Calculated properties

According to r2SCAN meta-GGA, V$_{O}^{0}$ in baddeleyite-type HfO$_2$ (Wyckoff position 4e at (0.05, 0.74, 0.52), O-rich limit) has an E$_f$ (unrelaxed) of 6.82 eV and a variation of the total magnetic moment of 0.0 μB.

According to r2SCAN with HSE06 band edges, O vacancy in HoTaO4 [C2/c] (site 8f at 0.24 0.47 0.21, in the growth that favours it most) has a defect formation energy at the valence band maximum (q = +2) of -5.59 eV, a defect formation energy at the valence band maximum (q = +1) of -2.10 eV, a defect formation energy at the valence band maximum (q = 0) of 1.75 eV, a defect formation energy at the valence band maximum (q = -1) of 6.86 eV and a defect formation energy at the valence band maximum (q = -2) of 12.47 eV.

According to r2SCAN meta-GGA, Mg2Pd3Au2 [C2/m] has a CIELAB lightness of 79, an a* value of 1, a colour coordinate b* of 2 and a C*$_{ab}$ of 2.

At the r2SCAN meta-GGA level, a LiPdGaF$_6$(10$\bar{1}$0) slab [P$\bar{3}$1c] (outermost layer half a layer of Pd$_2$F$_4$, subsurface LiGaF$_4$, from the bulk band edges) shows a CBM depth below vacuum of 5.3 eV.

According to r2SCAN + SOC, I6K5Rb [C2/m] has a spin splitting of the valence band of 0.00 meV, a linear-in-k valence-band spin-splitting parameter of 0.00 eV Å, a CB spin splitting of 0.00 meV and a spin-splitting parameter α of the conduction band of 0.00 eV Å.

According to Meep, on r2SCAN, Ba$_2$Zn$_5$Ge$_3$ [Ibam] has an extinction ratio of the wire grid at 193 nm of 9.6 dB and a WGP transmittance at 193 nm of 26 %.

At the r2SCAN + SOC level, BaCaZnTe$_3$ [Cmcm] shows a Seebeck coefficient S of the undoped material at 900 K of -294 uV/K.

At the r2SCAN+U level, TbVO3 [Pnma] shows a formation enthalpy of -3.3 eV atom⁻¹.